At the r²SCAN level, LaCd3As3 (Cmcm, orthorhombic) shows a mass per unit volume of 6.30 g/cm^3, an E_compound − E_competing phases of -15 meV per atom and a cohesive energy of 2.94 eV atom⁻¹.

According to a learned potential, amorphous Si71Sc29 oxide has a ρ_mass of 2.563 g/cm^3, a number density of atoms of 70.33 atoms/nm³ and an average cation coordination of 4.412.

At the GGA-PBEsol level, Cu3Ge (I4/mmm, tetragonal) shows a mass per unit volume of 8.94 g/cm^3, an E_compound − E_competing phases of 23 meV per atom and a total density of states (TDOS) at E_F of 0.27 per eV per atom.

According to r²SCAN, ScTa2CoOs4B2 (P4/mbm) has a mass per unit volume of 15.88 g/cm^3, a cohesive energy of 7.42 eV atom⁻¹ and a total density of states (TDOS) at E_F of 0.214 per eV per atom.

At the r²SCAN level, BiV2O6 (P2_1/m, monoclinic) shows a mass per unit volume of 6.23 g/cm^3, an E_compound − E_competing phases of 52 meV per atom and a cohesive energy of 5.42 eV atom⁻¹.

At the HSE level, Ba2SO (Pmma) (P2/m order with 50% unlike pairs) shows a mass per unit volume of 5.157 g/cm^3 and a mean nearest-neighbour distance of 2.872 angstrom.

At the r²SCAN level, Au2SnP2 (Cmcm, orthorhombic) shows a mass per unit volume of 9.25 g/cm^3.

According to r²SCAN, RbMnTe2 (I-4m2, tetragonal) has a mass per unit volume of 4.62 g/cm^3, an E_compound − E_competing phases of 140 meV per atom, a cohesive energy of 2.88 eV atom⁻¹ and a total density of states (TDOS) at E_F of 0.38 per eV per atom.

At the r²SCAN level, AuSnSb (F-43m, cubic) shows a mass per unit volume of 9.289 g/cm^3, a mean nearest-neighbour distance of 2.939 angstrom, a unit-cell edge length a of 6.788 angstrom and an average of the 8 shortest interatomic distances from the Au site of 2.939 angstrom.

At the r2SCAN+rVV10 level, Sn0.53Ga0.37In0.1O1.765 glass (remark: a learned potential made the glass) shows a mass density ρ_m of 6.276 g/cm^3, an elastic modulus (E) of 130.138 GPa, an average cation CN of 5.470, an avg. bond length of 2.025 angstrom and a ΔE_form of -1.842 eV atom⁻¹.

According to GGA-PBEsol, gamma-MnS (P63mc) (at 6 GPa) (remark: not the ground state) has a mass per unit volume of 5.912 g/cm^3, a mean nearest-neighbour distance of 2.124 angstrom, a d_min(Mn–first shell) of 2.124 angstrom, a first-shell Mn bond distance (max.) of 2.205 angstrom and a volume change of -42.48 %. As measured, MnS (wurtzite, P63mc) at ambient pressure has a density of 3.248 g/cm³.

According to r2SCAN+rVV10, In14S52Sb34 glass (remark: a learned potential made the glass) has a mass density ρ_m of 4.646 g/cm^3, an elastic modulus (E) of 31.750 GPa, an average coordination number Z of 3.117, an avg. bond length of 2.609 angstrom and a ΔE_form of -0.295 eV atom⁻¹.

At the r2SCAN+rVV10 level, Sb15Se70Si15 glass (remark: a learned potential made the glass) shows a dens. of 4.18 g/cm^3.

According to r²SCAN, Y3Rh2Sb3 (I4/mmm, tetragonal) has a mass per unit volume of 7.17 g/cm^3, an E_compound − E_competing phases of 80 meV per atom, a cohesive energy of 4.97 eV atom⁻¹ and a total density of states (TDOS) at E_F of 0.30 per eV per atom.

At the r²SCAN level, Ga4PBi3 (R3m) shows a mass per unit volume of 6.727 g/cm^3, a mean nearest-neighbour distance of 2.597 angstrom, a unit-cell edge length a of 4.336 angstrom, a c of 42.61 angstrom and an average of the 4 shortest interatomic distances from the P site of 2.523 angstrom.

According to r2SCAN+rVV10, TiB (Cmcm, orthorhombic) has a mass per unit volume of 4.63 g/cm^3, a cohesive energy of 6.51 eV atom⁻¹ and a total density of states (TDOS) at E_F of 0.459 per eV per atom. As measured, TiB (Pnma) has a cohesive energy of 279 kcal/mol (298 K). As measured, TiB (orthorhombic, Pnma) has a density of 4.56 g/cm³ (theoretical density).

According to r2SCAN+rVV10, La3Bi5O8I4Cl4 (Pmm2, orthorhombic) has a mass per unit volume of 7.04 g/cm^3, an E_compound − E_competing phases of 7 meV per atom and a cohesive energy of 4.55 eV atom⁻¹.

At the r2SCAN+rVV10 level, EuMg3(BF4)8 (P1, triclinic) shows a mass per unit volume of 3.02 g/cm^3, an E_compound − E_competing phases of 25 meV per atom and a cohesive energy of 5.30 eV atom⁻¹.

At the r²SCAN level, MoGaAl (I4_1/amd, tetragonal) shows a mass per unit volume of 7.12 g/cm^3, an E_compound − E_competing phases of 13 meV per atom, a cohesive energy of 4.28 eV atom⁻¹ and a total density of states (TDOS) at E_F of 0.13 per eV per atom.

At the r2SCAN+rVV10 level, Al0.57La0.34Lu0.09OxNy glass (N/(N+O) = 0.17) (remark: a learned potential made the glass) shows a mass density ρ_m of 5.083 g/cm^3, an elastic modulus (E) of 112.430 GPa, an average cation CN of 5.203, an avg. bond length of 2.164 angstrom and a ΔE_form of -3.086 eV atom⁻¹.

According to r²SCAN, DyAg4Cd (F-43m, cubic) has a mass per unit volume of 9.89 g/cm^3, an E_compound − E_competing phases of 3 meV per atom and a total density of states (TDOS) at E_F of 0.47 per eV per atom.

According to r2SCAN+U, MgVO2 (R-3m) has a mass per unit volume of 4.61 g/cm^3.

At the r²SCAN level, Ti2Co (Fd-3m, cubic) shows a mass per unit volume of 5.86 g/cm^3, an E_compound − E_competing phases of 65 meV per atom, a cohesive energy of 4.91 eV atom⁻¹ and a total density of states (TDOS) at E_F of 0.93 per eV per atom.

At the r²SCAN level, SnWO4 (P2/c) shows a mass per unit volume of 6.49 g/cm^3.